Simulation summary

compound	space group	case	functional	remark	result
inverse spinel Zn₂SnO₄	#91	neutral point defect V_Sn, Sn-rich limit	r2SCAN meta-GGA	-	formation energy without structural relaxation 11.76 eV; variation of the total magnetic moment 2 μB
BiWO₂	#166	neutral point defect V_Bi, Bi-rich limit	r2SCAN+U	-	formation energy without structural relaxation 0.32 eV; variation of the total magnetic moment 0.1 μB
NiAs-type BaO	#194	neutral point defect V_Ba, Ba-rich limit	r2SCAN meta-GGA	-	formation energy without structural relaxation 8.58 eV; variation of the total magnetic moment 0.0 μB
pyrite-type GeN2	Pa-3	neutral N vacancy, N-rich	r2SCAN meta-GGA	-	formation energy without structural relaxation 2.55 eV; variation of the total magnetic moment 1 μB
Sc₂GaN	#166	neutral point defect V_Ga, Ga-rich limit	r2SCAN meta-GGA	-	formation energy without structural relaxation 1.99 eV
MoAl₅	#182	neutral point defect V_Al, at (0.66, 0, 0), Wyckoff 6g, in the Al-rich regime	r2SCAN meta-GGA	-	formation energy without structural relaxation 2.35 eV; variation of the total magnetic moment 0.0 μB
tetragonal Pt₂Si	-	neutral point defect V_Pt, Pt-rich limit	r2SCAN meta-GGA	-	formation energy without structural relaxation 1.97 eV; variation of the total magnetic moment 0.0 μB
ScSiSe₃	#148	neutral point defect V_Se, Se-rich limit	r2SCAN+rVV10	-	formation energy without structural relaxation 3.67 eV; variation of the total magnetic moment 0.0 μB
ordered W₀.₅Mo₀.₅O₃	#38	neutral point defect V_O, 4e site (0.5, 0.24, 0.34), under O-rich conditions	r2SCAN meta-GGA	-	formation energy without structural relaxation 5.34 eV; variation of the total magnetic moment 0.0 μB
CsRh₅S₈	#12	neutral point defect V_S, 4i site at (0.08, 0, 0.63), S-rich conditions	r2SCAN meta-GGA	-	formation energy without structural relaxation 2.47 eV; variation of the total magnetic moment 0.0 μB
Hf₆NiGa₂	#189	neutral point defect V_Hf, at (0.75, 0, 0.5), Wyckoff 3g, in the Hf-rich regime	r2SCAN meta-GGA	ends as Ni on Hf's site beside a vacancy of Ni	formation energy without structural relaxation 3.38 eV; variation of the total magnetic moment 0.0 μB
YZnGe	#194	neutral point defect V_Ge, Ge-rich limit	r2SCAN meta-GGA	-	formation energy without structural relaxation 3.16 eV